Mg2Co3Ga4 [Fmmm] | DFT (r2SCAN) | EFG V_zz (Mg) 0.36 ×10²¹ V/m² | η_Q(Mg) 0.75 | Mg quadrupolar coupling magnitude 1.72 MHz | maximum magnesium nuclear quadrupole resonance (NQR) frequency 0.475 MHz | EFG V_zz (Ga) -8.83 ×10²¹ V/m² | η_Q(Ga) 0.62
amorphous Se₀.₄₃Ge₀.₄As₀.₁₇ | r2SCAN+rVV10 (remark: a learned potential made the glass) | harmonic phonon specific heat at 500 K 0.323 J g⁻¹ K⁻¹ | harmonic phonon specific heat at 600 K 0.325 J g⁻¹ K⁻¹
Cs₂PaUO₆ [Fm3̄m] | DFT (r2SCAN) (remark: the magnetic order is undecided) | magnetic moment 0.10 Bohr magnetons per atom
Be₃SiO₅ [P2₁] | DFT (r2SCAN) | calculated density 3.02 g cm⁻³ | energy above the convex hull of competing phases 71 meV atom⁻¹ | cohesive energy E_c 6.27 eV/atom
MnIn5Br8 [R3m] | r2SCAN+U+rVV10 | energy above the hull (EAH) 131 meV atom⁻¹ | calculated density 4.31 g cm⁻³
Ca₈AgAu₂ [Cm] | DFT (r2SCAN) | E_form -0.36 eV/atom
RuPS [P21/c], electrons | r2SCAN+SOC (remark: The undoped crystal's own electrons and holes change the coefficient by 10 μV/K or more up to 10¹⁸ per cm³ at 600 K and up to 10¹⁹ at 900 K, and the second set's often at heavier doping and lower temperature too. Those values, of which some even have their sign reversed, hang on the gap, and on giving electrons and holes the same relaxation time. r2SCAN usually makes a gap too narrow. HSE06 gives these bands a gap of 1.23 eV) | Seebeck coefficient (1e+18 cm⁻³ doping, 300 K) -610 μV K⁻¹ | Seebeck coefficient (1e+19 cm⁻³ doping, 300 K) -413 μV K⁻¹ | Seebeck coefficient (1e+20 cm⁻³ doping, 300 K) -222 μV K⁻¹ | Seebeck coefficient (1e+21 cm⁻³ doping, 300 K) -73 μV K⁻¹
Ba₂PdCu₂ [C2/m] | DFT (r2SCAN) | mean atoms-in-molecules (AIM) basin volume for Ba 29.8 Å3 | mean atoms-in-molecules (AIM) basin volume for Pd 28.6 Å3 | mean atoms-in-molecules (AIM) basin volume for Cu 25.3 Å3
ZnIn₈Bi₂ [Immm] | DFT (r2SCAN) | average QTAIM charge of Zn -0.08 e | average QTAIM charge of In 0.10 e | average QTAIM charge of Bi -0.36 e
Hf₂Mn₂Al [P4/mbm] | DFT (r2SCAN) | m(Hf) -0.26 Bohr magnetons | m(Mn) 3.08 Bohr magnetons
Mg₂Zn₂Al [P4/mbm], (100)-oriented surface, 9.9 Å thick film | DFT (r2SCAN) | electron work function 3.57 eV
La₃In₂Ga₄ [C2/m] | DFT (r2SCAN) | ratio of absorption cross-section to particle volume for a small sphere suspended in water at wavelengths of 400 to 700 nm 14 μm²/μm³ | ratio of absorption cross-section to particle volume for a small sphere suspended in water at wavelengths of 700 to 1350 nm 5.2 μm²/μm³